CaMg2NP (P4/mmm, tetragonal) was studied in mTASK, where its directionally averaged hole effective mass (harmonic mean) equals 0.310 m_e and its optical transition energy (median) equals 5.761 eV.
ordered AuHgScTe0.5S2.5 (P1, triclinic) was studied in r²SCAN (remark: doubtful: two programs disagree under PBEsol), where its directionally averaged hole effective mass (harmonic mean) equals 1.282 m_e.
ordered In0.5Ga0.5Se (Imm2, orthorhombic) was studied in rev-vdW-DF2, where its directionally averaged hole effective mass (harmonic mean) equals 0.109 m_e.
Within r²SCAN, CaZrSeO6 (P312, trigonal) ((11-20)-plane biaxial strain: -0.8%) (remark: doubtful) is found to have a directionally averaged hole effective mass (harmonic mean) of 6.216 m_e.
AgCd2InS4 (I-42m, tetragonal) was studied in GGA-PBEsol, where its directionally averaged hole effective mass (harmonic mean) equals 0.249 m_e, its G_VRH equals 16.90 GPa, its Young's modulus (Voigt–Reuss–Hill average) equals 46.48 GPa, its stiffness matrix element C11 equals 74.73 GPa and its stiffness matrix element C12 equals 56.14 GPa.
ordered AlSi0.75Ge0.25P (Cm, monoclinic) was studied in GGA-PBEsol, where its directionally averaged hole effective mass (harmonic mean) equals 0.277 m_e, its G_VRH equals 48.11 GPa, its Young's modulus (Voigt–Reuss–Hill average) equals 121.5 GPa, its ω_max(Γ) of the simulation cell equals 482.3 1/cm, its E_mix (ref. AlSiP and AlGeP, both R3m) equals 8.258 meV atom⁻¹ and its Poisson's ratio (Voigt–Reuss–Hill average) equals 0.263.
Within r²SCAN, Pb3Hg2S4Se (I-4m2, tetragonal) is found to have a directionally averaged hole effective mass (harmonic mean) of 0.845 m_e.
BaAg2O2 (I41/amd, tetragonal) was studied in GGA-PBEsol, where its directionally averaged hole effective mass (harmonic mean) equals 0.563 m_e.
As2STeSe (P2/m, monoclinic) was studied in r²SCAN (remark: doubtful), where its directionally averaged hole effective mass (harmonic mean) equals 0.380 m_e.
Within r²SCAN, Ba2YAsO6 (Fm-3m, cubic) (remark: doubtful) is found to have a directionally averaged hole effective mass (harmonic mean) of 1.458 m_e.
Within r²SCAN, ordered In0.75Al0.25As0.5Sb0.25P0.25 (Cm, monoclinic) is found to have a directionally averaged hole effective mass (harmonic mean) of 0.136 m_e, an ω_max(Γ) of the simulation cell of 361.8 1/cm and an E_mix (ref. In3AlAs2Sb2 and In3AlAs2P2, both Cmm2) of 16.36 meV atom⁻¹.
Rb2CaI3Cl (Immm) was studied in EV93 (remark: doubtful), where its directionally averaged hole effective mass (harmonic mean) equals 1.787 m_e.